Simulation summary

Calculations on Ca<sub>2</sub>Rh<sub>3</sub>CuSb<sub>4</sub> in P-4m2 with r2SCAN meta-GGA yield a CIELAB lightness L* of 72, an a* value of 3, a b* (CIELAB color) of 16 and a colour coordinate C* (CIELAB) of 17.
With r2SCAN meta-GGA, we obtain for La<sub>2</sub>Rh<sub>2</sub>Zn<sub>3</sub> in C2/m a CIELAB lightness L* of 77, an a* value of 0.00, a b* (CIELAB color) of 2 and a colour coordinate C* (CIELAB) of 2.
Calculations on YPt2B in P6222 with r2SCAN meta-GGA yield a CIELAB lightness L* of 75, an a* value of 1, a b* (CIELAB color) of 5 and a colour coordinate C* (CIELAB) of 5.
Calculations on CaHfZn<sub>2</sub> in P4/mmm with r2SCAN meta-GGA yield a CIELAB lightness L* of 78, an a* value of -3, a b* (CIELAB color) of 2 and a colour coordinate C* (CIELAB) of 3.
With r2SCAN meta-GGA, we obtain for Mg2CuZn in Cmcm a CIELAB lightness L* of 92, an a* value of 0.00, a b* (CIELAB color) of 3 and a colour coordinate C* (CIELAB) of 3.
With r2SCAN meta-GGA, we obtain for Mg3Al4Ge2 in P-62m a CIELAB lightness L* of 84, an a* value of 1, a b* (CIELAB color) of -4 and a colour coordinate C* (CIELAB) of 4.
With r2SCAN meta-GGA, we obtain for ordered CaGa<sub>0.5</sub>Al<sub>3.5</sub> in P4mm a CIELAB lightness L* of 82, an a* value of 1, a b* (CIELAB color) of -3 and a colour coordinate C* (CIELAB) of 3.
With r2SCAN meta-GGA, we obtain for CaRu<sub>4</sub>Si<sub>2</sub> in Cmmm a CIELAB lightness L* of 83, an a* value of -1, a b* (CIELAB color) of -3 and a colour coordinate C* (CIELAB) of 3.
Calculations on La<sub>4</sub>AsP<sub>2</sub>O in Cmcm with r2SCAN+rVV10 yield a CIELAB lightness L* of 63, an a* value of -2, a b* (CIELAB color) of 1 and a colour coordinate C* (CIELAB) of 2.
With r2SCAN+U, we obtain for brownmillerite-type Sr<sub>2</sub>Co<sub>2</sub>O<sub>5</sub> in Ima2 a CIELAB lightness L* of 53, an a* value of -2, a b* (CIELAB color) of -3 and a colour coordinate C* (CIELAB) of 4.
Calculations on Nb<sub>3</sub>AsSe<sub>3</sub> in P6<sub>3</sub>/m with r2SCAN meta-GGA yield a CIELAB lightness L* of 69, an a* value of 0.00, a b* (CIELAB color) of 3 and a colour coordinate C* (CIELAB) of 3.
With r2SCAN meta-GGA, we obtain for Zr<sub>2</sub>AlC MAX phase a CIELAB lightness L* of 70, an a* value of 6, a b* (CIELAB color) of -5 and a colour coordinate C* (CIELAB) of 8.
With r2SCAN meta-GGA, we obtain for La<sub>2</sub>RhPd<sub>3</sub>Sn<sub>2</sub> in P3m1 a CIELAB lightness L* of 70, an a* value of 4, a b* (CIELAB color) of 1 and a colour coordinate C* (CIELAB) of 4.
With r2SCAN meta-GGA, we obtain for CaYCu<sub>10</sub> in Pmmm a CIELAB lightness L* of 83, an a* value of 2, a b* (CIELAB color) of 7 and a colour coordinate C* (CIELAB) of 8.
Calculations on ZrV<sub>3</sub>C in Pnma with r2SCAN meta-GGA yield a CIELAB lightness L* of 78, an a* value of 1, a b* (CIELAB color) of 1 and a colour coordinate C* (CIELAB) of 1.
Calculations on AsTeSe<sub>4</sub> in C2/m with r2SCAN+rVV10 yield a CIELAB lightness L* of 76, an a* value of -3, a b* (CIELAB color) of -3 and a colour coordinate C* (CIELAB) of 4.